crystal; symmetry; functional; result
monoclinic K2Sr2TeO6; C2/m, monoclinic; DFT-r2SCAN; "average Bader charge of K 0.85 e; average Bader charge of Sr 1.59 e; average Bader charge of Te 3.32 e; average Bader charge of O -1.37 e"
triclinic Gd3NCl6; P-1, triclinic; DFT-r2SCAN; "average Bader charge of Gd 2.05 e; average Bader charge of N -1.69 e; average Bader charge of Cl -0.74 e"
Ba4InBi4; P42/nmc; r²SCAN+rVV10; "average Bader charge of Ba 1.29 e; average Bader charge of In 0.12 e; average Bader charge of Bi -1.32 e"
tetragonal Sr4Bi2S; I4/mmm, tetragonal; r²SCAN+rVV10; "average Bader charge of Sr 1.42 e; average Bader charge of Bi -2.05 e; average Bader charge of S -1.57 e"
tetragonal LaNi2Si3; I4/mmm, tetragonal; DFT-r2SCAN; "average Bader charge of La 1.49 e; average Bader charge of Ni -0.64 e; average Bader charge of Si -0.07 e"
tetragonal BaPd2GeSe4; I-42m, tetragonal; r²SCAN+rVV10; "average Bader charge of Ba 1.44 e; average Bader charge of Pd 0.08 e; average Bader charge of Ge 0.93 e; average Bader charge of Se -0.63 e"
NiAs-type nickel(II) telluride; -; DFT-r2SCAN; "average Bader charge of Ni 0.13 e; average Bader charge of Te -0.13 e"
tetragonal Ti8RhPd3; P4/mmm, tetragonal; DFT-r2SCAN; "average Bader charge of Rh -1.62 e; average Bader charge of Pd -1.48 e"
rhombohedral K3Sc3PaS8; R-3m, rhombohedral; r²SCAN+rVV10; "average Bader charge of K 0.81 e; average Bader charge of Sc 1.89 e; average Bader charge of Pa 2.22 e; average Bader charge of S -1.29 e"
HfCo4Zn; F-43m; DFT-r2SCAN; "average Bader charge of Hf 1.58 e; average Bader charge of Co -0.42 e; average Bader charge of Zn 0.09 e"
rhombohedral K2CaZr3O8; R3m, rhombohedral; DFT-r2SCAN; "average Bader charge of K 0.86 e; average Bader charge of Ca 1.55 e; average Bader charge of Zr 2.61 e; average Bader charge of O -1.39 e"
hexagonal MgCrN2; P63/mmc, hexagonal; DFT-r2SCAN; "average Bader charge of Mg 1.71 e; average Bader charge of Cr 1.60 e; average Bader charge of N -1.66 e"
orthorhombic CaLa2Pd; Pnma, orthorhombic; DFT-r2SCAN; "average Bader charge of Ca 1.20 e; average Bader charge of La 0.43 e; average Bader charge of Pd -2.07 e"
Sr3SbAs; P21/c; r²SCAN+rVV10; "average Bader charge of Sr 1.37 e; average Bader charge of Sb -2.06 e; average Bader charge of As -2.05 e"
MoNi4Pt3; I4/mmm; DFT-r2SCAN; "average Bader charge of Mo 0.96 e; average Bader charge of Ni 0.18 e; average Bader charge of Pt -0.57 e"
orthorhombic CsNiUS3; Cmcm, orthorhombic; r²SCAN+rVV10; "average Bader charge of Cs 0.81 e; average Bader charge of Ni 0.40 e; average Bader charge of U 2.02 e; average Bader charge of S -1.08 e"